formula & space group & theory & remark & result \\
\hline
Pd2Te & I4/mmm & r²SCAN+rVV10 & - & cell volume V (6 atoms) 105.6 Å³; volume per atom 17.60 Å³ \\
Ba2MnSnO6 & Fm-3m & r²SCAN+U & - & unit cell volume 518.8 Å³; number of formula units Z 4 \\
NaBeAs & P-6m2 & DFT (r2SCAN) & - & cell volume (3 atoms) 57.05 Å³; volume per atom 19.02 Å³ \\
ordered Hf0.5Ti0.5O2 & Pmmm & DFT (r2SCAN) & - & unit-cell volume (12 atoms) 137.7 Å³ \\
TeBiBr & P3m1 & DFT (LDA) & - & volume of the unit cell 97.46 Å³; number of formula units Z 1 \\
GeV3C3Sn & Pmm2 & DFT (PBEsol) & - & unit cell volume (8 atoms) 114.2 Å³; volume per atom 14.28 Å³ \\
Ca4Si2SeS7 & Pm & DFT (r2SCAN) & - & unit cell volume 325.4 Å³; number of formula units Z 1; volume per atom 23.24 Å³ \\
LiLaBe2H8 & P-3 & DFT (r2SCAN) & - & unit cell volume 117.0 Å³; number of atoms in the cell 12 \\
TlAlPAs & R3m & MS1 & - & conventional cell volume (hexagonal axes, 24 atoms) 606.5 Å³; volume per atom 25.27 Å³ \\
TaReS3Se & P3m1 & HSE06+D3(BJ) & - & volume of the conventional unit cell 108.0 Å³; number of formula units Z 1 \\
CsCoS2 & Immm & PET-OMat-S (machine-learned potential) & doubtful: it relaxed to a cell whose proportions differ from the given one's by over 8% & unit-cell volume 460.8 Å³; number of formula units Z 4 \\
YAgAl3 & I-4m2 & DFT (r2SCAN) & - & unit-cell volume 195.8 Å³; number of atoms in the cell 10; volume per atom 19.58 Å³ \\
La2CuO2 & I4/mmm & mBEEF & - & conventional cell volume 213.9 Å³; number of formula units Z 2 \\
Sc2Fe3Si3 & P4/nmm & DFT (r2SCAN) & - & cell volume V (Z = 10) 1194 Å³ \\
SrZn2P2 & I4/mmm & r²SCAN+D4 & - & conventional cell volume (Z = 2) 197.6 Å³ \\
AgNb3O8 & C2/c & DFT (r2SCAN) & - & unit cell volume 602.4 Å³; number of formula units Z 4 \\